formula  symmetry  method  mean Bader charge (Sc) [e]  mean Bader charge (Te) [e]
ScTe  P4/nmm  r²SCAN+rVV10  1.47  -1.47